CsAmS<sub>2</sub> (space group R-3m) was studied in r²SCAN+rVV10, where its energy above hull equals 0.0 meV/atom, its cohesive energy equals 4.27 eV/atom, its states at Fermi level equals 0.58 per eV per atom, its unenhanced Sommerfeld coefficient equals 5.52 mJ/(mol K²), its density equals 6.08 g/cm³ and its formation energy with spin-orbit coupling equals -1.919 eV/atom. Within DFT-r2SCAN, Ag9ZnIn2 (space group P4/mmm) is found to have an energy above hull of 17 meV/atom, a cohesive energy of 2.70 eV/atom, a states at Fermi level of 0.25 per eV per atom, an unenhanced Sommerfeld coefficient of 7.0 mJ/(mol K²) and a density of 9.88 g/cm³.